According to r2SCAN+U, trigonal CoMnWO6 (No. 163) has an average on-site harmonic force constant for cobalt of 126 N/m, an average on-site harmonic force constant for manganese of 459 N/m, an average on-site harmonic force constant for tungsten of 540 N/m and an average on-site harmonic force constant for oxygen of 245 N/m. At the r²SCAN level, rhombohedral Ba2LaNbO6 (No. 148) shows an average on-site harmonic force constant for barium of 86 N/m, an average on-site harmonic force constant for lanthanum of 209 N/m, an average on-site harmonic force constant for niobium of 392 N/m and an average on-site harmonic force constant for oxygen of 138 N/m. According to r²SCAN, orthorhombic KSr(BH4)3 (No. 33) has an average on-site harmonic force constant for potassium of 22 N/m, an average on-site harmonic force constant for strontium of 82 N/m, an average on-site harmonic force constant for boron of 502 N/m and an average on-site harmonic force constant for hydrogen of 141 N/m. According to r²SCAN, orthorhombic K2AlF5·H2O (No. 63) has an average on-site harmonic force constant for potassium of 42 N/m, an average on-site harmonic force constant for aluminum of 402 N/m, an average on-site harmonic force constant for oxygen of 561 N/m, an average on-site harmonic force constant for hydrogen of 281 N/m and an average on-site harmonic force constant for fluorine of 131 N/m. At the r²SCAN level, tetragonal Cu4CrSe4 (No. 121) shows an average on-site harmonic force constant for copper of 70 N/m, an average on-site harmonic force constant for chromium of 147 N/m and an average on-site harmonic force constant for selenium of 126 N/m. At the r2SCAN+rVV10 level, monoclinic AuSbSe (No. 8) shows an average on-site harmonic force constant for gold of 126 N/m, an average on-site harmonic force constant for antimony of 112 N/m and an average on-site harmonic force constant for selenium of 92 N/m. According to r2SCAN+rVV10, rhombohedral Rb4CdBr6 (No. 167) has an average on-site harmonic force constant for rubidium of 29 N/m, an average on-site harmonic force constant for cadmium of 69 N/m and an average on-site harmonic force constant for bromine of 40 N/m. According to r²SCAN, monoclinic RbGdW2O8 (No. 15) has an average on-site harmonic force constant for rubidium of 53 N/m, an average on-site harmonic force constant for gadolinium of 195 N/m, an average on-site harmonic force constant for tungsten of 817 N/m and an average on-site harmonic force constant for oxygen of 255 N/m.